Simulation summary

RbBi3O4I2 (Amm2) by r2SCAN shifted to the HSE06 gap with spin–orbit coupling => n (E ∥ a, λ = 589 nm) 2.77, index of refraction for b-polarized light (589 nm) 2.78, RI at 589 nm (along c) 2.40
tetragonal Gd2 Sb4 Zn1 (P-4m2, #115) by r2SCAN+rVV10 => antimony 5s occupation number per atom 1.6, centroid of the occupied Sb 5s PDOS (E_F = 0) -9.31 eV, antimony 5p occupation number per atom 3.6, centroid of the occupied Sb 5p PDOS (E_F = 0) -2.69 eV
cubic Hf1 Mo4 Sc1 (F-43m, #216), neutral Sc vacancy (V_Sc), 24-site supercell, all Δμ = 0 relative to the elemental phases by r2SCAN => E_form 5.35 eV
YbCdSn (P-62m) by r2SCAN => interband part of Im ε(ω) at a photon energy of 3 eV 20, interband part of Im ε(ω) at a photon energy of 5 eV 4.3
tetragonal F1 H1 Sr2 Te1 (I-4m2, #119) by r2SCAN => conduction-band effective mass parallel to the ab plane 0.81 m_0, electron effective mass along c 0.46 m_0
orthorhombic Ag2 Ba1 Mg1 (Pmmn, #59) by r2SCAN => Mg quadrupolar coupling magnitude 8.47 MHz, position of the highest-frequency peak in the magnesium NQR spectrum 2.48 MHz, EFG V_zz (Ag) 9.25 ×10²¹ V/m², η_Q(Ag) 0.16
Co2MnGa(110) [Fm-3m] on top of ScGe(010) [Cmcm] by r2SCAN+rVV10 => work of separation 2.54 J/m², shortest nearest-neighbor distance across the interface 2.39 angstrom, contact potential difference Φ(Co2MnGa) − Φ(ScGe) 1.94 eV
TlCdBiCl6 (P312) by G0W0+BSE => lowest direct exciton binding energy 0.825 eV, energy of the first bright exciton 4.387 eV, n(589 nm) with excitonic effects 2.047